Calculated properties

formula; space group; method; result
Ba2CoH5; I4mm; r²SCAN; "unit cell volume 244.3 Å³; number of atoms in the cell 16; volume per atom 15.27 Å³"
Ga2Ag7; P-3m1; SevenNet-0 (machine-learned potential); "unit cell volume 159.7 Å³; number of formula units Z 1"